SrZnGa2 (space group Cmcm), (110) surface, 8.5 Å film / r²SCAN / density of states within about 0.2 eV of the Fermi level 0.320 states/eV per atom
Ta4Mo, (001)-cut slab, ~8 Å thick ({100} of the parent cubic lattice), outermost Ta replaced by Zr / r²SCAN / density of states within about 0.2 eV of the Fermi level 1.127 states/eV per atom
Ba2CaTaO6 (space group C2/m), +1% biaxial strain in the (001) plane / r²SCAN / density of states within about 0.2 eV of the Fermi level 0.931 states/eV per atom / energy relative to the unstrained cell 1.368 meV/atom / mean in-plane stress, positive in tension 1.714 GPa
ZrTa2W3 (space group P4/mmm), at the lattice parameters of ZrTa2Nb3 / rev-vdW-DF2 / density of states within about 0.2 eV of the Fermi level 1.072 states/eV per atom
NbWHfC3 (space group P3m1) / r²SCAN / density of states within about 0.2 eV of the Fermi level 0.421 states/eV per atom
Au2Cu (space group I4/mmm) / HSEsol+SOC / density of states within about 0.2 eV of the Fermi level 0.255 states/eV per atom / mean Fermi velocity 11.86 10⁵ m/s
Y2Sc2O (space group P4/mmm) / r2SCAN-L / density of states within about 0.2 eV of the Fermi level 1.113 states/eV per atom
AuAg8 (space group I4/mmm) / OFR2 / density of states within about 0.2 eV of the Fermi level 0.275 states/eV per atom
InLaS2 (space group R-3m) / GGA-PBEsol / density of states within about 0.2 eV of the Fermi level 0.449 states/eV per atom / mean Fermi velocity 5.264 10⁵ m/s
(100) CrRh2Co surface (space group I4/mmm), 7.4 Å thin film / HSE / density of states within about 0.2 eV of the Fermi level 0.497 states/eV per atom / spin polarisation near the Fermi level 33.60 % / largest spin moment on one atom 3.763 μB
Y3TeS2 (space group P-3m1) / r2SCAN+SOC / density of states within about 0.2 eV of the Fermi level 0.512 states/eV per atom
Ba2ScO4 (space group I4/mmm) / HSEsol / density of states within about 0.2 eV of the Fermi level 0.651 states/eV per atom
(110) PdAgZn2 surface (space group Fm-3m), 6.5 Å thin film / r2SCAN+D3(BJ) / density of states within about 0.2 eV of the Fermi level 0.369 states/eV per atom
orthorhombic SrCuO2, pressurized to 2.5 GPa / r²SCAN / density of states within about 0.2 eV of the Fermi level 0.166 states/eV per atom
In2GaTe2Se (space group P-3m1), (11-20) plane strained biaxially by +1.5% / LDA (remark: doubtful) / density of states within about 0.2 eV of the Fermi level 0.396 states/eV per atom
Hf3S2Se2Te2 (space group P3m1), -2.25% biaxial strain in the (0001) plane, other dimensions held / r2SCAN+D3(BJ) / density of states within about 0.2 eV of the Fermi level 0.205 states/eV per atom / energy relative to the unstrained cell 11.51 meV/atom / mean in-plane stress, positive in tension -3.156 GPa
Ta4C3P (space group R-3m) / WC / density of states within about 0.2 eV of the Fermi level 0.393 states/eV per atom
(100) YTe2 surface (space group P4/nmm), 19.7 Å thin film / HSE12s (remark: doubtful) / density of states within about 0.2 eV of the Fermi level 0.207 states/eV per atom
V3Mo2Cr4 (space group P-3m1) / r²SCAN / density of states within about 0.2 eV of the Fermi level 0.531 states/eV per atom
Hf2CN (space group Pmma) / r²SCAN / density of states within about 0.2 eV of the Fermi level 0.340 states/eV per atom
CaNiSi2 (space group R-3m) / SCAN / density of states within about 0.2 eV of the Fermi level 0.279 states/eV per atom / mean Fermi velocity 7.223 10⁵ m/s
ZrTaSi (space group P-62m) / r2SCAN+D3(BJ)-ATM+SOC / density of states within about 0.2 eV of the Fermi level 0.713 states/eV per atom
Ni2VAl (space group Fm-3m) / LDA / density of states within about 0.2 eV of the Fermi level 0.942 states/eV per atom / mean Fermi velocity 2.345 10⁵ m/s
Mg3Pt2Au (space group P4/mmm), (110) plane strained biaxially by +1.5% / HSE / density of states within about 0.2 eV of the Fermi level 0.211 states/eV per atom / energy relative to the unstrained cell 3.399 meV/atom / mean in-plane stress, positive in tension 2.121 GPa
Rh3Ru (space group Pm-3m) / GGA-PBEsol / density of states within about 0.2 eV of the Fermi level 1.180 states/eV per atom / mean Fermi velocity 5.235 10⁵ m/s
NiSn (space group Pm-3m) / LDA / density of states within about 0.2 eV of the Fermi level 0.532 states/eV per atom / mean Fermi velocity 6.143 10⁵ m/s
Ca2Rh2Zn (space group Immm) / r2SCAN+SOC / density of states within about 0.2 eV of the Fermi level 0.525 states/eV per atom
(110) Ti2TaGe surface (space group P4/mmm), 11.7 Å thin film / r2SCAN+SOC / density of states within about 0.2 eV of the Fermi level 0.878 states/eV per atom
ordered Zr0.5Hf0.5Si0.5Ge0.5 (space group Pmmm) / GGA-PBEsol / density of states within about 0.2 eV of the Fermi level 0.435 states/eV per atom / mean Fermi velocity 4.184 10⁵ m/s
Ba2RhAu (space group R3m) / r²SCAN / density of states within about 0.2 eV of the Fermi level 0.781 states/eV per atom
SrMg2Pb2 (space group I4/mmm) / r²SCAN (remark: doubtful) / density of states within about 0.2 eV of the Fermi level 0.402 states/eV per atom
IrAuSn4 (space group P4/mmm) / GGA-PBEsol / density of states within about 0.2 eV of the Fermi level 0.378 states/eV per atom / Drude plasma energy (mean over directions) 5.085 eV / Drude plasma energy (in the basal plane) 4.854 eV / Drude plasma energy (along c) 5.518 eV / resistivity times mean free path, ρλ (mean over directions) 15.49 10⁻¹⁶ Ω m² / resistivity times mean free path, ρλ (in the basal plane) 16.80 10⁻¹⁶ Ω m²